Calculated properties

The point defect Sb(Pd) in LaPdSbO6 (P312) was studied in r²SCAN with HSE06 band edges (remark: further charges may be stable), where its N_unpaired (q = +1) equals 0.00 and its N_unpaired (q = 0) equals 1.
the MgS1−xSex (x = 0.125)/AlxGa1−xAs (x = 0.25) heterojunction on Al0.25Ga0.75As(110) was studied in HSE06 with spin–orbit coupling, where its VBO (MgS0.875Se0.125 relative to Al0.25Ga0.75As) equals -2.414 eV, its calculated bandgap of MgS0.875Se0.125 equals 4.238 eV and its calculated bandgap of Al0.25Ga0.75As equals 1.620 eV.
Within r²SCAN-L, MgSnAs2O8 (C2/m) is found to have an electron effective mass m* of 0.38 m0.
LaPtZn4 (Pmma) was studied in r2SCAN, where its bare plasma frequency ω_pl equals 3.93 eV, its rms Fermi velocity ⟨v_F²⟩^(1/2) equals 4.70 ×10⁵ m/s, its resistivity–mean free path product (ρλ) equals 16.6 ×10⁻¹⁶ Ω m², its smallest intraband plasma frequency equals 3.28 eV, its maximum plasma frequency equals 4.97 eV and its best-axis ρλ equals 11.2 ×10⁻¹⁶ Ω m².
Within r2SCAN, NbFe2Ru (F-43m) is found to have a reflectivity at 450 nm of 56 %, a reflectivity at 550 nm of 55 %, a reflectivity at 633 nm of 56 % and a reflectivity at 650 nm of 57 %.
TiRuRh2 (P4/mmm) was studied in r2SCAN, where its N(E_F) equals 1.10 per eV per atom.
Within TASK, ordered Mg0.5Hg0.5SiSb2 (I-4) is found to have a direction-averaged hole mass m_h (harmonic mean) of 0.158 m0.
LaMgGa (P-62m) was studied in r2SCAN, where its bare plasma frequency ω_pl equals 1.07 eV, its rms Fermi velocity ⟨v_F²⟩^(1/2) equals 2.92 ×10⁵ m/s, its resistivity–mean free path product (ρλ) equals 135 ×10⁻¹⁶ Ω m², its smallest intraband plasma frequency equals 0.90 eV, its maximum plasma frequency equals 1.34 eV and its best-axis ρλ equals 88.2 ×10⁻¹⁶ Ω m².
Within GW (G₀W₀@r²SCAN), ordered In0.5Al2.5N2As (R3) is found to have a calculated smallest direct gap of 2.691 eV.
Within r2SCAN, W3Co4Ag (P3m1) is found to have a near-Fermi-level density of states (DOS, window half-width ≈ 0.2 eV) of 0.885 states/eV per atom, a spin polarization near the Fermi level of -43.32 % and a maximum site-projected spin moment of 1.955 μ_B.
ZrNiCuIn (F-43m) was studied in WC, where its near-Fermi-level density of states (DOS, window half-width ≈ 0.2 eV) equals 0.443 states/eV per atom and its average v_F equals 3.943 10⁵ m/s.
Within r²SCAN+rVV10, CaAgScTe3 (P21/m) is found to have a minimum Ag–Te interatomic distance of 2.75 Å, a minimum Sc–Te interatomic distance of 2.94 Å and a minimum Ca–Te interatomic distance of 3.20 Å.
Within r²SCAN+rVV10, Sr6Ge2NS (P21/c) is found to have a principal EFG component V_zz at the Ge site of -4.73 ×10²¹ V/m², an electric field gradient asymmetry η at the germanium nucleus of 0.92, an absolute value of the nuclear quadrupole coupling constant of germanium of 22.4 MHz, a highest NQR transition frequency for Ge of 3.47 MHz, a principal EFG component V_zz at the N site of 0.51 ×10²¹ V/m² and an electric field gradient asymmetry η at the nitrogen nucleus of 0.83.
Ca4Pd2Ga3 (C2/m) was studied in r2SCAN, where its reflectivity at 450 nm equals 54 %, its reflectivity at 550 nm equals 65 %, its reflectivity at 633 nm equals 66 % and its reflectivity at 650 nm equals 66 %.
Ca2Nb2O7 (Cmc21) (lattice fixed to that of Sr2Nb2O7) was studied in SevenNet-0 (machine-learned potential), where its lowest Γ-point phonon frequency excluding acoustic modes (imaginary reported as negative) equals -30.78 cm-1.
ScAlSe3 (Pnma) (at 300 K) was studied in r²SCAN+rVV10, where its median group velocity of heat-carrying phonons along the direction of lowest thermal conductivity equals 1.6 km/s and its τ_median of heat carriers along the axis of smallest κ equals 80 ps.
KZnFeF6 (Imma) was studied in r²SCAN+U, where its energy above hull (E_hull) equals 35 meV per atom and its ρ equals 3.29 g/cm³.
Within Boltzmann equation in r²SCAN+rVV10, ZnCo2S3 (I-4m2) (temperature: 300) is found to have a ⟨Γ/ω⟩ (phonon BTE, r2SCAN, 300 K) of 1.00 % and a proportion of κ_L due to wave-like phonon tunnelling at 300 K (Boltzmann equation, r2SCAN) of 0.43 %.
Within r2SCAN, FeNiSb6 (C2/m) is found to have a cell volume per atom of 23.5 A^3/atom.
Within r²SCAN+rVV10, C6H14AgClN2O4 (P21/m) is found to have a ∂E_g/∂p of 6.2 meV/GPa, a calculated bandgap volume deformation potential α_V of -0.10 eV, a calculated direct band gap deformation potential ∂E_g,dir/∂ln V of -0.67 eV and a bulk modulus of 16.0 GPa.
Within HSE06, the (121) surface plane of orthorhombic perovskite ScCrO3 (O termination above 2 O, O, O, Sc and Sc, from the bulk band edges) is found to have a CBM depth below vacuum of 2.76 eV.
Within r²SCAN+rVV10 shifted to the HSE06 gap, Tl2PbNpS4 (P2/m) is found to have a calculated absorption onset relative to the band gap of 0.60 eV, an absorption threshold for vertical transitions at α = 10 μm⁻¹ of 2.86 eV, an α_direct at λ = 589 nm of 3.8 per μm and a theoretical maximum power conversion efficiency of a 0.5 μm thick solar cell from direct absorption of 16.6 %.
Within PBEsol, B5PAs2Sb2 (Imm2) is found to have a lowest Γ-point phonon frequency excluding acoustic modes (imaginary reported as negative) of 96.74 cm-1.
Within r²SCAN with spin–orbit coupling, conduction electrons in Bi2TeS2 (R3m) (remark: The undoped crystal's own electrons and holes change the coefficient by 10 μV/K or more up to 10¹⁹ per cm³ at 600 K and up to 10¹⁹ at 900 K, and the second set's often at heavier doping and lower temperature too. Those values hang on the gap, and on giving electrons and holes the same relaxation time. r2SCAN usually makes a gap too narrow. HSE06 gives these bands a gap of 0.31 eV) is found to have a (PF/τ)_max (300 K) of 2.2 ×10¹⁰ W/(m K² s), a (PF/τ)_max (600 K) of 7.0 ×10¹⁰ W/(m K² s) and a (PF/τ)_max (900 K) of 13 ×10¹⁰ W/(m K² s).